InAgMg₂Se₄ (space group Cm, monoclinic) by HSE06 → cell volume V (Z = 2) 436.6 Å³
RbAsH (space group P-1) by r²SCAN → unit cell volume (Z = 2) 157.1 Å³
CrVB₂ (space group Amm2, orthorhombic) by HSE06 → volume of the conventional unit cell 67.37 Å³, number of atoms in the cell 8
Sb₄Se₃STe₂ (space group Pm, monoclinic) by PET-MAD-S 1.6+D3(BJ) (machine-learned potential) → cell volume V 283.9 Å³, number of formula units Z 1
Ga₄As₃Sb (space group Amm2, orthorhombic) by PET-MAD-S 1.6+D3(BJ) (machine-learned potential) → cell volume 382.7 Å³, number of formula units Z 2, volume per atom 23.92 Å³
Fe₂RuOsP₈ (space group C2/m, monoclinic) by HSE06 → unit-cell volume (Z = 2) 322.3 Å³
AuPt₂La₄ (space group C2/c, monoclinic) by r²SCAN → unit cell volume 801.4 Å³, number of atoms in the cell 28
Pb₆SeS₅ (space group C2/m, monoclinic) by PET-OMat-S (machine-learned potential) → unit cell volume (24 atoms) 661.5 Å³
YNi2Ga (space group P63/mmc) by OFR2 → unit cell volume (Z = 2) 127.3 Å³, volume per atom 15.91 Å³
silver(I) arsenate (space group P4̄3n, cubic) by PBE → unit cell volume 243.2 Å³, number of formula units Z 2
TaSn3S2Se6 (space group P3m1) by rev-vdW-DF2 → cell volume 293.4 Å³, number of formula units Z 1
RhZrSc₄ (space group P4/mmm, tetragonal) by r²SCAN → unit-cell volume (Z = 1) 132.4 Å³
Pd₄TiSc₃ (space group Fmmm, orthorhombic) by PBEsol → conventional cell volume (32 atoms) 542.1 Å³
spinel MgIn2O4 (space group Fd-3m) by PET-MAD-S 1.6 (machine-learned potential) → conventional cell volume 713.9 Å³, number of formula units Z 8, volume per atom 12.75 Å³
CuInGeS4 (space group I-4) by LDA → unit cell volume (14 atoms) 294.6 Å³
Ir₃Ti (space group I4/mmm, tetragonal) by PET-OMAD-S (machine-learned potential) → cell volume V (8 atoms) 112.9 Å³
FeMnLa₂Si₂ (space group P4̄m2, tetragonal) by SevenNet-l3i5 (machine-learned potential) → unit cell volume (6 atoms) 119.0 Å³
Au2CdBi (space group P4/mmm) by r²SCAN → cell volume (4 atoms) 86.28 Å³
catangasite (Ca₃Ga₃Si₂TaO₁₄) by MACE-MPA-0 (machine-learned potential) → conventional cell volume (23 atoms) 294.2 Å³, volume per atom 12.79 Å³
ZnPtZr₄ (space group C2/m, monoclinic) by PBEsol → cell volume (12 atoms) 235.0 Å³
Co3Pt2Si5 (space group P4/mmm) by r²SCAN → unit-cell volume 119.4 Å³, number of atoms in the cell 10, volume per atom 11.94 Å³
AlAuS₂ (space group I4/mcm, tetragonal) by AM05 → cell volume V (16 atoms) 305.0 Å³
PbSiAs₂ (space group R3m, rhombohedral) by PBE+D3(BJ) → volume of the conventional unit cell (hexagonal axes, Z = 3) 340.1 Å³
CuTmPr₂S₅ (space group Cmc2₁, orthorhombic) by r²SCAN → cell volume V 771.5 Å³, number of atoms in the cell 36
AgCuO (space group Cmme) by PBEsol → volume of the conventional unit cell 175.7 Å³, number of formula units Z 4
Nb₈TaZr₃ (space group R3m, rhombohedral) by PBEsol → unit cell volume (hexagonal axes) 689.3 Å³, number of atoms in the cell 36
Cs2KNp2S7 (space group I4/mmm) by r2SCAN+rVV10 → volume of the conventional unit cell (Z = 2) 729.4 Å³
In₁₄CoFe₆Hf₉ (space group Fm3̄m, cubic) by PBE → cell volume (Z = 4) 2356 Å³
Mo₃TlSe₃ (space group P6₃/m, hexagonal) by r2SCAN+rVV10 → unit-cell volume 313.3 Å³, number of formula units Z 2
Ni₉Co₂Fe (space group P4/mmm, tetragonal) by SevenNet-0 (machine-learned potential) → unit cell volume (12 atoms) 131.3 Å³
Nb8Au (space group I4/mmm) by MACE-MPA-0 (machine-learned potential) → conventional cell volume (18 atoms) 326.5 Å³
Cd₃ZnHg₂SSe₅ (space group P3m1, trigonal) by PET-OMAD-S (machine-learned potential) → unit-cell volume (12 atoms) 322.0 Å³